DFT results

[hybrid DFT (HSE06)] LaSeCl in Pnma: clamped-ion dielectric permittivity ε(∞) = 6.03, refr. index = 2.46, birefringence = 0.074, below-bandgap Fresnel reflectance = 0.177, electronic dipole polarizability = 11.2 Å³ per formula unit
[hybrid DFT (HSE06)] CrEuO4 in I41/amd: clamped-ion dielectric permittivity ε(∞) = 5.88, refr. index = 2.42, birefringence = 0.699, below-bandgap Fresnel reflectance = 0.173, electronic dipole polarizability = 12.6 Å³ per formula unit
[hybrid DFT (HSE06)] Ho2ZnS2O14Te2 in P-1: clamped-ion dielectric permittivity ε(∞) = 3.17, refr. index = 1.78, birefringence = 0.095, below-bandgap Fresnel reflectance = 0.079, electronic dipole polarizability = 28.3 Å³ per formula unit
[DFT (r2SCAN)] Nd2SiO4Se in Pbcm: clamped-ion dielectric permittivity ε(∞) = 4.86, ionic dielectric constant = 15.9, refr. index = 2.20, birefringence = 0.004, below-bandgap Fresnel reflectance = 0.141, electronic dipole polarizability = 16.6 Å³ per formula unit
[hybrid DFT (HSE06)] SnF4 in I41/amd: clamped-ion dielectric permittivity ε(∞) = 2.41, refr. index = 1.55, birefringence = 0.070, below-bandgap Fresnel reflectance = 0.047, electronic dipole polarizability = 4.51 Å³ per formula unit
[DFT (r2SCAN)] AlInCu2Se2S2 in C2: clamped-ion dielectric permittivity ε(∞) = 7.67, ionic dielectric constant = 2.49, refr. index = 2.77, birefringence = 0.022, below-bandgap Fresnel reflectance = 0.220, electronic dipole polarizability = 28.1 Å³ per formula unit
[r2SCAN and PBEsol+U] CrFeSr2AsO3 in P4/nmm: clamped-ion dielectric permittivity ε(∞) = 11.5, ionic dielectric constant = 9.51, refr. index = 3.39, birefringence = 1.200, below-bandgap Fresnel reflectance = 0.296, electronic dipole polarizability = 22.7 Å³ per formula unit
[hybrid DFT (HSE06)] InLaBa2Se5 in Cmc21: clamped-ion dielectric permittivity ε(∞) = 5.98, refr. index = 2.45, birefringence = 0.091, below-bandgap Fresnel reflectance = 0.176, electronic dipole polarizability = 41.4 Å³ per formula unit
[hybrid DFT (HSE06)] TiBaOF4 in Pbcm: clamped-ion dielectric permittivity ε(∞) = 2.81, lowest optical phonon frequency at Γ = 41 cm^-1, highest zone-centre phonon wavenumber with the longitudinal-optical (LO) correction = 876 cm^-1
[hybrid DFT (HSE06)] Ce2N2Se in P-3m1: clamped-ion dielectric permittivity ε(∞) = 9.64, refr. index = 3.10, birefringence = 0.067, below-bandgap Fresnel reflectance = 0.263, electronic dipole polarizability = 16.5 Å³ per formula unit
[hybrid DFT (HSE06)] KOH in P21/c: clamped-ion dielectric permittivity ε(∞) = 2.30, refr. index = 1.52, birefringence = 0.015, below-bandgap Fresnel reflectance = 0.042, electronic dipole polarizability = 2.93 Å³ per formula unit; vs observed: KOH (P21/m): refractive index = 1.497 (at 589 nm, greatest principal value)
[r2SCAN+U and HSE06] Ni3CaBa2F12 in R-3m (remark: has imaginary modes): clamped-ion dielectric permittivity ε(∞) = 2.35, refr. index = 1.53, birefringence = 0.014, below-bandgap Fresnel reflectance = 0.044, electronic dipole polarizability = 18.7 Å³ per formula unit, maximum polar-mode LO frequency ω_LO = 544 cm^-1
[hybrid DFT (HSE06)] V3BiO9 in C2221: clamped-ion dielectric permittivity ε(∞) = 4.14, refr. index = 2.03, birefringence = 0.090, below-bandgap Fresnel reflectance = 0.116, electronic dipole polarizability = 24.3 Å³ per formula unit
[hybrid DFT (HSE06)] AgBaPS4 in I-4: clamped-ion dielectric permittivity ε(∞) = 4.33, refr. index = 2.08, birefringence = 0.202, below-bandgap Fresnel reflectance = 0.123, electronic dipole polarizability = 24.7 Å³ per formula unit
[r2SCAN and r2SCAN+rVV10] CdMgTe2 in P-4m2: clamped-ion dielectric permittivity ε(∞) = 6.05, ionic dielectric constant = 2.61, refr. index = 2.46, birefringence = 0.013, below-bandgap Fresnel reflectance = 0.178, electronic dipole polarizability = 20.3 Å³ per formula unit
[hybrid DFT (HSE06)] La2NTeF in I-4m2: clamped-ion dielectric permittivity ε(∞) = 6.62, refr. index = 2.57, birefringence = 0.143, below-bandgap Fresnel reflectance = 0.194, electronic dipole polarizability = 17.8 Å³ per formula unit